First-principles data

Crystal, Space group, Functional, Magnetization μ_0M (r2SCAN) [T]
MnPo2, Pa-3, r²SCAN, 0.00